Simulation summary

When BeAl₃As₃Se (space group Pmn2₁, #31) is calculated with HSEsol, the volume of the unit cell is 337.0 Å³ and the number of formula units Z is 2.
We ran r2SCAN meta-GGA on In₃GaAs₂Sb₂ (space group Cm, #8) and found that its volume of the unit cell (16 atoms) is 483.5 Å³.
When SnGe (space group Fmmm) is calculated with r2SCAN meta-GGA, the volume of the unit cell is 373.8 Å³ and the number of formula units Z is 8.
When CaSiAs₂ (space group I4̄2d, #122) is calculated with HSE06 hybrid DFT, the volume of the unit cell (Z = 4) is 387.0 Å³.
When aluminium antimonide (space group P4₂/mnm, #136) is calculated with PET-OMat-S (machine-learned potential), the volume of the unit cell is 254.9 Å³, the number of atoms in the cell is 8 and the volume per atom is 31.86 Å³.
When CrAl2B2 (space group Imm2) is calculated with PET-OMat-S (machine-learned potential), the volume of the unit cell (10 atoms) is 116.3 Å³ and the volume per atom is 11.63 Å³.
We ran r2SCAN meta-GGA on Sn₅O₆ (space group Cc, #9) and found that its volume of the unit cell (44 atoms) is 824.1 Å³.
When Hg₂TaF₆ (space group P3̄1m, #162) is calculated with r2SCAN+rVV10, the volume of the unit cell is 145.3 Å³, the number of formula units Z is 1 and the volume per atom is 16.14 Å³.
We ran PET-OMAD-S (machine-learned potential) on YAgTe₂ (space group P4̄2₁m, #113) and found that its volume of the unit cell is 225.8 Å³ and its number of formula units Z is 2.
When Co2NI (space group P3m1) is calculated with PET-OMat-S (machine-learned potential), the volume of the unit cell (4 atoms) is 60.93 Å³.
We ran r2SCAN meta-GGA on La2Pd2Al3GaGe2 (space group C2) and found that its volume of the unit cell is 393.1 Å³ and its number of formula units Z is 2.
When SnSiO₄ (space group P2₁, #4) is calculated with SevenNet-0+D3(BJ) (machine-learned potential) (remark: doubtful: it relaxed to a cell whose proportions differ from the given one's by over 8%), the volume of the unit cell is 172.9 Å³ and the number of formula units Z is 2.
When NiRuOF7 (space group C2/m) is calculated with r2SCAN+U, the volume of the unit cell is 552.0 Å³ and the number of formula units Z is 4.
We ran r2SCAN meta-GGA on ZrCrPt₁₄ (space group P4/mmm, #123) and found that its volume of the unit cell is 247.2 Å³ and its number of atoms in the cell is 16.
We ran r2SCAN meta-GGA on SrPtN (space group P4/mmm, #123) and found that its volume of the unit cell is 57.03 Å³ and its number of atoms in the cell is 3.
We ran WC on BaAg2O2 (space group I41/amd) and found that its volume of the unit cell is 363.0 Å³ and its number of formula units Z is 4.